DFT results

tetragonal MgCoPd6 (No. 123) by DFT (r2SCAN) -> absorption of a small sphere in water (400 to 700 nm) 16 μm²/μm³, absorption of a small sphere in water (700 to 1350 nm) 3.8 μm²/μm³
tetragonal Sc2Ni2Au (No. 127) by DFT (r2SCAN) -> absorption of a small sphere in water (400 to 700 nm) 17 μm²/μm³, absorption of a small sphere in water (700 to 1350 nm) 5.6 μm²/μm³
LaSc2Cu4Al (R-3m) by DFT (r2SCAN) -> absorption of a small sphere in water (400 to 700 nm) 25 μm²/μm³, absorption of a small sphere in water (700 to 1350 nm) 4.2 μm²/μm³
orthorhombic LiSr2InGe2 (No. 62) by DFT (r2SCAN) -> absorption of a small sphere in water (400 to 700 nm) 10 μm²/μm³, absorption of a small sphere in water (700 to 1350 nm) 1.8 μm²/μm³
monoclinic Y6AlS5 (No. 12) by DFT (r2SCAN) -> absorption of a small sphere in water (400 to 700 nm) 29 μm²/μm³, absorption of a small sphere in water (700 to 1350 nm) 12 μm²/μm³
tetragonal Ti2CrRh (No. 123) by DFT (r2SCAN) -> absorption of a small sphere in water (400 to 700 nm) 11 μm²/μm³, absorption of a small sphere in water (700 to 1350 nm) 3.8 μm²/μm³
tetragonal Ti5CoZn4 (No. 123) by DFT (r2SCAN) -> absorption of a small sphere in water (400 to 700 nm) 14 μm²/μm³, absorption of a small sphere in water (700 to 1350 nm) 4.8 μm²/μm³
Y2TiIr4Si3 (P-4m2) by DFT (r2SCAN) -> absorption of a small sphere in water (400 to 700 nm) 11 μm²/μm³, absorption of a small sphere in water (700 to 1350 nm) 5.8 μm²/μm³
CaPd2P2 (P4/nmm) by DFT (r2SCAN) -> absorption of a small sphere in water (400 to 700 nm) 32 μm²/μm³, absorption of a small sphere in water (700 to 1350 nm) 4.9 μm²/μm³
La4SnSbTe2 (P2/m) by r2SCAN+rVV10 -> absorption of a small sphere in water (400 to 700 nm) 14 μm²/μm³, absorption of a small sphere in water (700 to 1350 nm) 6.0 μm²/μm³
tetragonal Ti8Zn (No. 139) by DFT (r2SCAN) -> absorption of a small sphere in water (400 to 700 nm) 14 μm²/μm³, absorption of a small sphere in water (700 to 1350 nm) 4.6 μm²/μm³
cubic HfTaRu2 (No. 225) by DFT (r2SCAN) -> absorption of a small sphere in water (400 to 700 nm) 8.4 μm²/μm³, absorption of a small sphere in water (700 to 1350 nm) 7.2 μm²/μm³
monoclinic ScGa2Al3 (No. 15) by DFT (r2SCAN) -> absorption of a small sphere in water (400 to 700 nm) 7.9 μm²/μm³, absorption of a small sphere in water (700 to 1350 nm) 2.7 μm²/μm³
tetragonal Zr4CuP (No. 124) by DFT (r2SCAN) -> absorption of a small sphere in water (400 to 700 nm) 17 μm²/μm³, absorption of a small sphere in water (700 to 1350 nm) 4.6 μm²/μm³
tetragonal Ca4ScSn3 (No. 140) by DFT (r2SCAN) -> absorption of a small sphere in water (400 to 700 nm) 15 μm²/μm³, absorption of a small sphere in water (700 to 1350 nm) 4.1 μm²/μm³
B-phase VO2 by r2SCAN+U -> absorption of a small sphere in water (400 to 700 nm) 8.3 μm²/μm³, absorption of a small sphere in water (700 to 1350 nm) 7.8 μm²/μm³